Computed values

When hexagonal cesium nickel bromide in P6₃/mmc (at a temperature of 300 K) is calculated with r2SCAN+U+rVV10, the median mean free path (MFP) of heat-conducting phonons is 7.0 nm, the v_median of heat-carrying phonons is 1.5 km/s and the median heat-carrier lifetime is 4.0 ps. We ran DFT-r2SCAN on Ti2GeSi in P21/m (at 600 K) and found that its median mean free path (MFP) of heat-conducting phonons is 17 nm, its v_median of heat-carrying phonons is 3.3 km/s and its median heat-carrier lifetime is 5.0 ps. We ran DFT-r2SCAN on CoMn2Ti2S8 in C2/m (at 600 K) and found that its median mean free path (MFP) of heat-conducting phonons is 7.9 nm, its v_median of heat-carrying phonons is 2.9 km/s and its median heat-carrier lifetime is 2.5 ps. We ran r2SCAN+rVV10 on orthorhombic Ba₂ZnHfS₅ in Cmc2₁ (at a temperature of 600 K) and found that its median mean free path (MFP) of heat-conducting phonons is 12 nm, its v_median of heat-carrying phonons is 2.0 km/s and its median heat-carrier lifetime is 5.6 ps. We ran r2SCAN+U on monoclinic KLiMnO₂ in C2/m (at a temperature of 300 K) and found that its median mean free path (MFP) of heat-conducting phonons is 7.7 nm, its v_median of heat-carrying phonons is 2.6 km/s and its median heat-carrier lifetime is 2.8 ps. When ZnAl2GeN4 in I-42m (at 600 K) is calculated with DFT-r2SCAN, the median mean free path (MFP) of heat-conducting phonons is 120 nm, the v_median of heat-carrying phonons is 4.8 km/s and the median heat-carrier lifetime is 23 ps. We ran DFT-r2SCAN on monoclinic strontium sulfite in P2₁/m (at a temperature of 300 K) and found that its median mean free path (MFP) of heat-conducting phonons is 9.2 nm, its v_median of heat-carrying phonons is 2.7 km/s and its median heat-carrier lifetime is 3.1 ps. We ran DFT-r2SCAN on monoclinic SRO in P2₁/m (at a temperature of 600 K) and found that its median mean free path (MFP) of heat-conducting phonons is 13 nm, its v_median of heat-carrying phonons is 3.1 km/s and its median heat-carrier lifetime is 3.7 ps. When monoclinic LaPN₂ in C2/c (at a temperature of 300 K) is calculated with DFT-r2SCAN, the median mean free path (MFP) of heat-conducting phonons is 27 nm, the v_median of heat-carrying phonons is 2.5 km/s and the median heat-carrier lifetime is 8.9 ps. We ran DFT-r2SCAN on tetragonal Cu₂FeSiSe₄ in I4̄2m (at a temperature of 300 K) and found that its median mean free path (MFP) of heat-conducting phonons is 130 nm, its v_median of heat-carrying phonons is 2.3 km/s and its median heat-carrier lifetime is 54 ps. We ran DFT-r2SCAN on monoclinic Ba₂NbN₃ in C2/c (at a temperature of 300 K) and found that its median mean free path (MFP) of heat-conducting phonons is 22 nm, its v_median of heat-carrying phonons is 2.2 km/s and its median heat-carrier lifetime is 9.9 ps. When orthorhombic NaCdAlF₆ in Pnma (at a temperature of 300 K) is calculated with DFT-r2SCAN, the median mean free path (MFP) of heat-conducting phonons is 12 nm, the v_median of heat-carrying phonons is 2.4 km/s and the median heat-carrier lifetime is 5.9 ps. When orthorhombic Mg₃HgS₄ in Pmn2₁ (at a temperature of 300 K) is calculated with DFT-r2SCAN, the median mean free path (MFP) of heat-conducting phonons is 41 nm, the v_median of heat-carrying phonons is 2.0 km/s and the median heat-carrier lifetime is 25 ps. We ran r2SCAN+rVV10 on CdI2-type silicon disulfide in P3̄m1 (at a temperature of 300 K) and found that its median mean free path (MFP) of heat-conducting phonons is 30 nm, its v_median of heat-carrying phonons is 4.4 km/s and its median heat-carrier lifetime is 5.5 ps. We ran r2SCAN+U on cubic TiV₂O₄ in Fd3̄m (at a temperature of 300 K) and found that its median mean free path (MFP) of heat-conducting phonons is 91 nm, its v_median of heat-carrying phonons is 3.6 km/s and its median heat-carrier lifetime is 22 ps. We ran DFT-r2SCAN on hexagonal La₃BeInS₇ in P6₃ (at a temperature of 600 K) and found that its median mean free path (MFP) of heat-conducting phonons is 27 nm, its v_median of heat-carrying phonons is 2.4 km/s and its median heat-carrier lifetime is 7.4 ps. We ran DFT-r2SCAN on SrLaAlO4 in I4mm (at 300 K) and found that its median mean free path (MFP) of heat-conducting phonons is 52 nm, its v_median of heat-carrying phonons is 3.6 km/s and its median heat-carrier lifetime is 13 ps. We ran r2SCAN+U on monoclinic MnP₂O₇ in P2₁ (at a temperature of 600 K) and found that its median mean free path (MFP) of heat-conducting phonons is 8.6 nm, its v_median of heat-carrying phonons is 3.4 km/s and its median heat-carrier lifetime is 2.2 ps. When MgPdF6 in R-3 (at 600 K) is calculated with DFT-r2SCAN, the median mean free path (MFP) of heat-conducting phonons is 17 nm, the v_median of heat-carrying phonons is 3.1 km/s and the median heat-carrier lifetime is 5.1 ps. We ran DFT-r2SCAN on orthorhombic YScSe₃ in Pnma (at a temperature of 600 K) and found that its median mean free path (MFP) of heat-conducting phonons is 3.3 nm, its v_median of heat-carrying phonons is 1.8 km/s and its median heat-carrier lifetime is 2.1 ps. When tetragonal scheelite BiVO4 in I41/a (at 300 K) is calculated with DFT-r2SCAN, the median mean free path (MFP) of heat-conducting phonons is 1.0 nm, the v_median of heat-carrying phonons is 2.0 km/s and the median heat-carrier lifetime is 0.50 ps. When trigonal sodium sulfite in P3̄ (at a temperature of 300 K) is calculated with DFT-r2SCAN, the median mean free path (MFP) of heat-conducting phonons is 3.8 nm and the v_median of heat-carrying phonons is 2.6 km/s. When Mg₃B₇O₁₃F boracite (at a temperature of 300 K) is calculated with DFT-r2SCAN, the median mean free path (MFP) of heat-conducting phonons is 98 nm, the v_median of heat-carrying phonons is 5.4 km/s and the median heat-carrier lifetime is 16 ps.